tetragonal CsIn2Bi2 in I4/mmm, no. 139 was studied in r²SCAN+rVV10, where its cell volume equals 379.9 Å³ and its number of atoms in the cell equals 10.
K2HgPo in Fm-3m was studied in r²SCAN+rVV10, where its unit cell volume (Z = 4) equals 576.2 Å³.
MgB4 in Pnma was studied in PET-MAD-S 1.6 (machine-learned potential), where its volume of the unit cell (20 atoms) equals 179.2 Å³.
Within r²SCAN+U, cubic Ni(NO3)2 in Pa-3, no. 205 is found to have a volume of the conventional unit cell of 406.8 Å³, a number of formula units Z of 4 and a volume per atom of 11.30 Å³.
cubic Ni2MnGa in Fm-3m, no. 225 was studied in SevenNet-0 (machine-learned potential), where its unit-cell volume equals 194.5 Å³ and its number of atoms in the cell equals 16.
Within DFT-PBEsol, tetragonal SrSnP in P4/nmm, no. 129 is found to have a conventional cell volume of 166.3 Å³, a number of formula units Z of 2 and a volume per atom of 27.71 Å³.
Within DFT (LDA), rhombohedral MgCdSe2 in R3m, no. 160 is found to have a volume of the unit cell (hexagonal axes) of 313.4 Å³, a number of formula units Z of 3 and a volume per atom of 26.11 Å³.
CuGaSe2 in P4/mmm was studied in PET-OMat-S (machine-learned potential), where its cell volume V (4 atoms) equals 74.97 Å³.